First-principles data

* Mg8Pd2Bi [C2/m, monoclinic]: r2SCAN colour CIELAB (L*) 87, colour CIELAB (a*) -1, colour CIELAB (b*) 2, colour CIELAB (C*) 3
* Pnnm FeP2(010) on top of Pm-3m CsPbF3(110): r2SCAN+rVV10 with HSE06 band edges valence offset (film less substrate) 0.14 eV
* K2NiF4 [I4/mmm, tetragonal]: r2SCAN+U Neel temperature 78 K, mean field temperature 193 K, Curie Weiss temperature -199 K, magnon bandwidth 50 meV, fastest magnon speed 21 km/s; vs measured: Néel temperature 97 K (K2NiF4 type)
* Hg2ZnTe3 [Cc, monoclinic], H at an interstitial site: r2SCAN+rVV10 with HSE06 band edges transition level above valence band (+1/0) 0.66 eV, transition level below conduction band (+1/0) 0.00 eV
* ordered NiPtSn0.5Si0.5 [P4mm, tetragonal]: r2SCAN absorption of a small sphere in water (400 to 700 nm) 14 μm²/μm³, absorption of a small sphere in water (700 to 1350 nm) 4.5 μm²/μm³
* Cs2Cr3Se4 [Cm, monoclinic]: r2SCAN density 4.46 g/cm³, energy above competing phases -11 meV/atom, cohesive energy 3.43 eV/atom
* Zr2TiNbN [P4/mmm, tetragonal]: r2SCAN volume 17 Å³ per atom
* ZrTa2Ti3Sn3 [Amm2, orthorhombic]: HSE06 formation energy -0.2 eV per atom
* CoAlGe [P4/nmm, tetragonal], (100) surface, film 7.8 angstroms in thickness: LDA magnetic moment 0.0 μB per atom
* Lu3Ru2Pd [P4/mmm, tetragonal]: r2SCAN interband ε2 (3 eV) 10, interband ε2 (5 eV) 11
* Ag2ZnI4 [Pmn21]: r2SCAN+rVV10 electrons per atom (filled shells, Ag 4d) 9.9, band centre from the valence band top (filled shells, Ag 4d) -2.85 eV, electrons per atom (filled shells, Zn 3d) 10, band centre from the valence band top (filled shells, Zn 3d) -6.67 eV, electrons per atom (filled shells, I 5p) 5.5, band centre from the valence band top (filled shells, I 5p) -2.22 eV
* wurtzite AlN [P63mc], Hf on Al's site next to Si on Al's site: PBE0 (remark: the host may rearrange around Hf_Al–Si_Al(-2)) binding energy (positive if they attract) (Hf_Al(-1) + Si_Al(-1) → Hf_Al–Si_Al(-2)) 1.66 eV
* Tl(0001) coating on Al-terminated aluminium diboride-type AlB2(0001): r2SCAN+rVV10 work of separation 1.08 J/m², work of adhesion (at most twice the metal's surface energy) 0.94 J/m², contact angle 0 degrees, spacing 2.70 Å
* ScZrB2N [R3m, rhombohedral], spin-orbit: if heavy: r2SCAN phonon-limited resistivity at 300 K along the best direction in r2SCAN, with any correction for spin-orbit coupling 16.05 μΩ cm, ratio of the highest to the lowest resistivity by direction in r2SCAN, with any correction for spin-orbit coupling 1.26, phonon-limited resistivity at 77 K by Ziman's formula in r2SCAN, with any correction for spin-orbit coupling 0.63 μΩ cm, rise of the phonon-limited resistivity with temperature at 300 K in r2SCAN, with any correction for spin-orbit coupling 0.538 % per K, Drude lifetime of the electrons at 300 K in r2SCAN, with any correction for spin-orbit coupling 25.6 fs, plasma energy in r2SCAN, with any correction for spin-orbit coupling 3.20 eV
* Cd2SiS4 [I-4, tetragonal], temperature: 600, bands: hse06, carriers: electrons, doping: 19: AMSET without the carriers' screening of phonons (r2SCAN's bands fitted to HSE06's, with spin-orbit coupling) Seebeck coefficient with 10¹⁹ electrons per cm³ at 600 K by AMSET -225 μV/K, peak power factor with electrons at 600 K by AMSET 2.9 μW/(cm K²), peak power factor with electrons at 600 K by AMSET along the best axis 3.1 μW/(cm K²), ratio of the best axis's peak power factor with electrons at 600 K by AMSET to the worst axis's at that doping 1.2, peak figure of merit with electrons at 600 K for an assumed lattice 0.15
* Na3Ba3Bi2As [P-62m]: r2SCAN+rVV10 formation energy -1.0 eV per atom
* Tl2MnSb2S6 [C2/m, monoclinic]: r2SCAN+rVV10 magnetic moment 0.3 μB per atom
* Na2CeS3 [C2/m], at 300 K: r2SCAN cubic forces at classical thermal displacements percent of harmonic 20, four phonon percent of heat carrying phonons scattering 12, tunnelling percent of conductivity 11
* PrCo2B2C [I4/mmm]: r2SCAN shear modulus 85.0 GPa, Young's modulus 219 GPa, Poisson ratio 0.29, density 7.03 g/cm³, hydrostatic bulk modulus 170 GPa, universal anisotropy index 0.48
* Sr2LaAu6 [P6/mmm]: r2SCAN shear modulus 17.4 GPa, Young's modulus 48.2 GPa, Poisson ratio 0.38, density 11.1 g/cm³, hydrostatic bulk modulus 59.7 GPa, universal anisotropy index 1.5
* rock-salt RbF, -1% [110] uniaxial strain: GW (G₀W₀@PBEsol) theoretical smallest direct gap 9.193 eV; vs measured: unstrained RbF (NaCl structure, Fm-3m): band gap 10.3 eV
* ordered Mg0.25Cd0.5Zn0.25Se [I-42m, tetragonal]: r2SCAN+rVV10 magnetic moment 0.0 μB per atom
* Rb3TlMn2Cl9 [P-3m1]: r2SCAN+U+rVV10 states at Fermi level with spin-orbit coupling 0.11 per eV per atom
* ordered TiNiCuIn0.5Al0.5 [P-4m2, tetragonal]: PBEsol density of states within about 0.2 eV of the Fermi level 0.521 states/eV per atom, shear modulus (Hill average) 61.67 GPa, Young's modulus (Hill average) 163.7 GPa, elastic constant C11 268.6 GPa, elastic constant C12 66.69 GPa, elastic constant C13 138.1 GPa